{"formula": "rhombohedral As2 Fe3 Ti2", "sg": "R3m", "xc": "DFT (r2SCAN)", "me* in the ab plane [mₑ]": 9.9, "electron effective mass along c [mₑ]": 6.1}
{"formula": "monoclinic Ge1 Li4 O6 Pd1", "sg": "C2", "xc": "DFT (r2SCAN)", "electron effective mass at 8° from [101] [mₑ]": 2.2, "b-axis electron effective mass [mₑ]": 4.5, "electron effective mass at 9° from [10−1] [mₑ]": 7.8}
{"formula": "monoclinic Ca1 O8 S2 Zn1", "sg": "C2/m", "xc": "DFT (r2SCAN)", "b-axis electron effective mass [mₑ]": 0.47, "conduction-band effective mass 17° off the bc-plane normal [mₑ]": 0.59, "me* at 17° from c [mₑ]": 0.64}
{"formula": "PbCuMn2Cl8", "sg": "Cmmm", "xc": "r²SCAN+U+rVV10", "me* along a [mₑ]": 0.85, "electron effective mass along c [mₑ]": 34}